Task: estimate the PET-OMAD-S (machine-learned potential) result for alpha-BeSO4.
Answer: bulk modulus 32 GPa

Task: estimate the r²SCAN result for Ni4GaAs in Pmn21 (no spin).
Answer: bulk modulus 174 GPa